Simulation summary

| Formula | Symmetry | Case | Theory | Result |
|---|---|---|---|---|
| Ti3FeAl3Ge2 | P-62m | - | r²SCAN | resistivity times mean free path along worst axis 92.3 ×10⁻¹⁶ Ω m² |
| LuxBi1−xVO4 (x = 0.25) | No. 141 | random solid solution | r²SCAN | mean nearest neighbour distances (Lu–O) 2.35 Å; mean nearest neighbour distances (Bi–O) 2.44 Å |
| NbW3Be8 | No. 156 | - | r²SCAN | colour CIELAB (L*) 80; colour CIELAB (a*) 1; colour CIELAB (b*) 2; colour CIELAB (C*) 2 |
| C15H18Cl2O3 | No. 2 | - | HSE06 | calculated band gap 5.17 eV |
| Ta9VO25 | I-4 | - | r²SCAN | nearest neighbours (V–O) 1.71 Å; nearest neighbours (Ta–O) 1.83 Å |
| MnCo2CuN | No. 123 | - | r²SCAN | states at the Fermi level 0.59 per eV per atom |
| TiVSe4 | No. 10 | - | r²SCAN+rVV10 | elastic constant (C11) 115 GPa; elastic constant (C12) 28.8 GPa; elastic constant (C13) 20.4 GPa; elastic constant (C22) 121 GPa; elastic constant (C23) 17.8 GPa; elastic constant (C33) 34.9 GPa |
| cubic perovskite RbCaH3 | - | - | r²SCAN | mean on site force constant (Rb) 25 N/m; mean on site force constant (Ca) 103 N/m; mean on site force constant (H) 38 N/m |
| RbNaCu2F6 | P4/mmm | - | HSE06 | calculated least direct gap 2.19 eV |
| SrHf(PO4)2 | No. 12 | - | HSE06 | calculated band gap 6.63 eV |
| Ca2MgPtO6 | No. 14 | at 300 K | r²SCAN | frequency below which heat is carried in 100 nm grains (50%) 79 cm-1; frequency below which heat is carried in 100 nm grains (90%) 190 cm-1 |
| ScAlPAs | No. 115 | - | PBEsol | calculated band gap 0.81 eV |
| Pt5Cu2Ge | No. 55 | - | r²SCAN | states at the Fermi level 0.65 per eV per atom |
| Ba2AuCd5 | No. 63 | - | r²SCAN | density 7.42 g/cm³; energy above competing phases 24 meV/atom; cohesive energy 2.01 eV/atom; states at Fermi level 0.60 per eV per atom |
| Fe5B2 | No. 65 | - | PBEsol | current weighted mean free path at 300 K 8.3 nm; currents spin polarisation towards the majority 52 % |
| TiPtSi | No. 62 | (101) slab | r²SCAN | surface energy 2.29 J/m2 |
| Zr4Co2In3Ga2 | No. 10 | - | r²SCAN | field gradient Vzz (Co) 7.64 ×10²¹ V/m²; field gradient's asymmetry (Co) 0.51; quadrupole coupling size (Co) 77.6 MHz; highest NQR line (Co) 16.2 MHz; field gradient Vzz (Ga) -6.62 ×10²¹ V/m²; field gradient's asymmetry (Ga) 0.08 |
| wurtzite AlN | P63mc | Y on Al's site next to a vacancy of N | HSE06 | transition level above valence band (0/-1) 4.36 eV; transition level below conduction band (0/-1) 1.24 eV; transition level above valence band (-1/-2) 5.15 eV; transition level below conduction band (-1/-2) 0.45 eV |
| MgZn4Se5 | No. 156 | (11-20) slab | RPBE | adsorption energy of H by RPBE 1.87 eV |
| InB5O8(OH)2 | No. 5 | - | r²SCAN | electrons per atom (filled shells, B 2p) 1.1; band centre from the valence band top (filled shells, B 2p) -5.72 eV; electrons per atom (filled shells, O 2p) 4.9; band centre from the valence band top (filled shells, O 2p) -3.43 eV |
| Li8N2Te | I41md | holes | r²SCAN with spin–orbit coupling | Seebeck coefficient at 300 K (doping 1e+18 per cm³) 629 μV/K; Seebeck coefficient at 300 K (doping 1e+19 per cm³) 432 μV/K; Seebeck coefficient at 300 K (doping 1e+20 per cm³) 244 μV/K; Seebeck coefficient at 300 K (doping 1e+21 per cm³) 103 μV/K |
| RbNaMg3O4 | No. 8 | - | r²SCAN | density 3.27 g/cm³; energy above competing phases 61 meV/atom; cohesive energy 4.37 eV/atom |
| SrGeTeO6 | P312 | interstitial O, in the growth that favours it most | r²SCAN with HSE06 band edges | formation energy with Fermi level in mid gap 2.95 eV |
| MnHfO4 | No. 13 | at 300 K | r²SCAN+U | lattice thermal conductivity (a) 4.9 W/(m K); lattice thermal conductivity (b) 3.0 W/(m K); lattice thermal conductivity (c) 4.7 W/(m K) |